CrIr<sub>2</sub>Rh intermetallic in P4/mmm
functional: PBEsol+DMFT
electronic heat capacity coefficient γ: 21.336 mJ/(mol K²)

CaCrO(PO4) in C2/c
functional: r²SCAN+U
isochoric heat capacity (50 K): 14.4 J/(mol K)
isochoric heat capacity (100 K): 49.6 J/(mol K)
isochoric heat capacity (200 K): 103.2 J/(mol K)
isochoric heat capacity (298 K): 135.2 J/(mol K)
isochoric heat capacity (600 K): 176.0 J/(mol K)
isochoric heat capacity (1000 K): 189.6 J/(mol K)

BaSrZn<sub>2</sub>Sn<sub>2</sub> intermetallic in P-3m1
functional: DFT-r2SCAN
energy above hull: 0.0 meV/atom
cohesive energy: 2.84 eV/atom
states at Fermi level: 0.16 per eV per atom
unenhanced Sommerfeld coefficient: 2.28 mJ/(mol K²)
density: 5.49 g/cm³
formation energy with spin-orbit coupling: -0.629 eV/atom

amorphous Ge48Se40Te12
functional: r²SCAN+rVV10
remark: a learned potential made the glass
vibrational entropy at 300 K: 4.98 k_B per atom
zero-point energy: 25.1 meV/atom

Tm<sub>4</sub>Ni<sub>13</sub>C<sub>4</sub> (thulium nickel carbide) in Cmmm
functional: DFT-r2SCAN
energy above hull: 0.0 meV/atom
states at Fermi level: 0.47 per eV per atom
unenhanced Sommerfeld coefficient: 23.1 mJ/(mol K²)
density: 9.50 g/cm³

Sc2IrSi2 in C2/m
functional: DFT-r2SCAN
energy above hull: 42 meV/atom
cohesive energy: 5.96 eV/atom
states at Fermi level: 0.52 per eV per atom
unenhanced Sommerfeld coefficient: 6.10 mJ/(mol K²)
density: 6.59 g/cm³
formation energy with spin-orbit coupling: -1.050 eV/atom

CuAl<sub>2</sub>Si<sub>2</sub>O<sub>7</sub>F<sub>2</sub> in Pnma
functional: DFT-r2SCAN
vibrational entropy (50 K): 6 J/(mol K)
vibrational entropy (100 K): 31 J/(mol K)
vibrational entropy (200 K): 106 J/(mol K)
vibrational entropy (298 K): 185 J/(mol K)
vibrational entropy (600 K): 372 J/(mol K)
vibrational entropy (1000 K): 536 J/(mol K)

LaY<sub>2</sub>Mg<sub>3</sub>Ir<sub>3</sub> intermetallic in Amm2
functional: DFT-r2SCAN
energy above hull: 14 meV/atom
cohesive energy: 4.98 eV/atom
states at Fermi level: 0.51 per eV per atom
unenhanced Sommerfeld coefficient: 10.89 mJ/(mol K²)
density: 8.45 g/cm³
formation energy with spin-orbit coupling: -0.655 eV/atom

Cs<sub>4</sub>OsH<sub>6</sub> (cesium osmium hydride) in Im-3m
functional: r²SCAN+rVV10
energy above hull: 146 meV/atom
cohesive energy: 2.50 eV/atom
states at Fermi level: 0.35 per eV per atom
unenhanced Sommerfeld coefficient: 9.1 mJ/(mol K²)
density: 3.92 g/cm³
formation energy with spin-orbit coupling: -0.169 eV/atom

Ni<sub>3</sub>Cu<sub>7</sub> intermetallic in C2/m
functional: PBEsol+DMFT
electronic heat capacity coefficient γ: 16.92 mJ/(mol K²)

phosphorus nitride imide (PN2H) in P2<sub>1</sub>2<sub>1</sub>2<sub>1</sub>
functional: DFT-r2SCAN
isochoric heat capacity (50 K): 3.2 J/(mol K)
isochoric heat capacity (100 K): 11.6 J/(mol K)
isochoric heat capacity (200 K): 31.2 J/(mol K)
isochoric heat capacity (298 K): 46.4 J/(mol K)
isochoric heat capacity (600 K): 72.0 J/(mol K)
isochoric heat capacity (1000 K): 84.8 J/(mol K)

solid Pt<sub>2</sub>Al<sub>3</sub>
functional: DFT-r2SCAN
volume change on forming from the elements: 1.74 %
heat of formation: -522.5 kJ/mol
energy above competing phases: -28.70 kJ/mol
Young's modulus: 221.200 GPa
bulk modulus: 168.7 GPa
shear modulus: 86.3 GPa

L10 CoPt in P4/mmm, -0.75% biaxial strain in the (001) plane
functional: PBEsol+DMFT
electronic heat capacity coefficient γ: 34.84 mJ/(mol K²)

Sc<sub>8</sub>Ge<sub>3</sub>Te<sub>4</sub>S in R-3m
functional: DFT-r2SCAN
energy above hull: 10 meV/atom
cohesive energy: 4.83 eV/atom
states at Fermi level: 0.33 per eV per atom
unenhanced Sommerfeld coefficient: 12.5 mJ/(mol K²)
density: 5.08 g/cm³
formation energy with spin-orbit coupling: -1.328 eV/atom

orthorhombic nickel monogermanide (NiGe)
functional: DFT-r2SCAN
isochoric heat capacity (50 K): 10.2 J/(mol K)
isochoric heat capacity (100 K): 28.8 J/(mol K)
isochoric heat capacity (200 K): 42.6 J/(mol K)
isochoric heat capacity (298 K): 46.4 J/(mol K)
isochoric heat capacity (600 K): 49.0 J/(mol K)
isochoric heat capacity (1000 K): 49.6 J/(mol K)

Cs4KLiFe2F12 in R-3m
functional: r²SCAN+U
isochoric heat capacity (50 K): 158 J/(mol K)
isochoric heat capacity (100 K): 278 J/(mol K)
isochoric heat capacity (200 K): 396 J/(mol K)
isochoric heat capacity (298 K): 444 J/(mol K)
isochoric heat capacity (600 K): 484 J/(mol K)
isochoric heat capacity (1000 K): 494 J/(mol K)

LaMg<sub>2</sub>Pt<sub>2</sub> intermetallic in I4/mmm
functional: DFT-r2SCAN
energy above hull: 0.0 meV/atom
cohesive energy: 4.72 eV/atom
states at Fermi level: 0.41 per eV per atom
unenhanced Sommerfeld coefficient: 4.80 mJ/(mol K²)
density: 9.09 g/cm³
formation energy with spin-orbit coupling: -0.944 eV/atom

La<sub>4</sub>Pd<sub>2</sub>Ag<sub>5</sub> intermetallic in P2/m
functional: DFT-r2SCAN
energy above hull: 62 meV/atom
cohesive energy: 3.91 eV/atom
states at Fermi level: 0.67 per eV per atom
unenhanced Sommerfeld coefficient: 17.4 mJ/(mol K²)
density: 7.91 g/cm³

RuCo2Ni2Al5 in Cm, (11-20) surface, 6.1 Å film
functional: PBEsol+DMFT
electronic heat capacity coefficient γ: 30.42 mJ/(mol K²)

V<sub>3</sub>As<sub>2</sub> (vanadium arsenide) in C2/m
functional: DFT-r2SCAN
energy above hull: 2 meV/atom
cohesive energy: 4.56 eV/atom
states at Fermi level: 0.46 per eV per atom
unenhanced Sommerfeld coefficient: 5.40 mJ/(mol K²)
density: 6.60 g/cm³

BaZnGa intermetallic in Cmce
functional: DFT-r2SCAN
energy above hull: 44 meV/atom
cohesive energy: 2.49 eV/atom
states at Fermi level: 0.74 per eV per atom
unenhanced Sommerfeld coefficient: 5.25 mJ/(mol K²)
density: 5.26 g/cm³

amorphous Sb59Sn6Se35
functional: r²SCAN+rVV10
remark: a learned potential made the glass
vibrational entropy at 300 K: 5.62 k_B per atom
zero-point energy: 19.7 meV/atom

Nb<sub>2</sub>W intermetallic in I4/mmm
functional: PBEsol+DMFT
electronic heat capacity coefficient γ: 7.890 mJ/(mol K²)

Sb<sub>42</sub>Se<sub>35</sub>Te<sub>23</sub> glass
functional: r²SCAN+rVV10
remark: a learned potential made the glass
vibrational entropy at 300 K: 5.70 k_B per atom
zero-point energy: 19.5 meV/atom

YFe2C6 in P-31m
functional: PBEsol+DMFT
electronic heat capacity coefficient γ: 23.274 mJ/(mol K²)

VNi<sub>8</sub> intermetallic in I4/mmm, (110) surface plane, 10.4 Å film
functional: PBEsol+DMFT
electronic heat capacity coefficient γ: 72.756 mJ/(mol K²)

La2YPd4Sn3 in P-4m2
functional: DFT-r2SCAN
energy above hull: 65 meV/atom
cohesive energy: 4.71 eV/atom
states at Fermi level: 0.73 per eV per atom
unenhanced Sommerfeld coefficient: 17.3 mJ/(mol K²)
density: 8.08 g/cm³
formation energy with spin-orbit coupling: -0.889 eV/atom

Ti2CSb in R-3m
functional: PBEsol+DMFT
electronic heat capacity coefficient γ: 8.828 mJ/(mol K²)

Ti3BO in Cmcm
functional: r²SCAN, harmonic, at constant volume
harmonic heat capacity at 298 K by r2SCAN: 98.0 J/(mol K)

CuAl2-type iron digermanide (FeGe2), -0.75% uniaxial strain along [001]
functional: PBEsol+DMFT
electronic heat capacity coefficient γ: 33.03 mJ/(mol K²)

MgMnInO<sub>4</sub> (magnesium manganese indium oxide) in P4<sub>1</sub>22
functional: r²SCAN+U
vibrational entropy (50 K): 5.6 J/(mol K)
vibrational entropy (100 K): 25.9 J/(mol K)
vibrational entropy (200 K): 77.0 J/(mol K)
vibrational entropy (298 K): 124.6 J/(mol K)
vibrational entropy (600 K): 228.9 J/(mol K)
vibrational entropy (1000 K): 314.3 J/(mol K)

Ca<sub>2</sub>In<sub>3</sub>Si<sub>2</sub> (calcium indium silicide) in C2/m
functional: DFT-r2SCAN
energy above hull: 116 meV/atom
cohesive energy: 3.32 eV/atom
states at Fermi level: 0.33 per eV per atom
unenhanced Sommerfeld coefficient: 5.46 mJ/(mol K²)
density: 4.81 g/cm³